First-principles data

GGA-PBEsol run on Fe3O4 [Fd-3m], at 5 GPa finished: lattice constant a = 7.992 Å, density = 6.025 g/cm³, mean distance to the nearest neighbour = 1.894 Å; vs observed: Fe3O4 (inverse spinel, Fd-3m) at ambient pressure: a = 8.37 Å (X-ray diffraction); Fe3O4 (magnetite, Fd-3m) at ambient pressure: density = 5.17 g/cm³
r²SCAN run on tetragonal ordered BeSe0.5S0.5 [P-4m2] finished: gap slope with pressure = -27.8 meV/GPa, computed gap slope with log volume = 2.45 eV, computed least direct gap slope with log volume = 2.11 eV, hydrostatic bulk modulus = 88.0 GPa